{"formula": "BiAlO₂", "sg": "C2/m", "xc": "MACE-MPA-0 (machine-learned potential)", "unit cell volume (8 atoms) [Å³]": 112.6}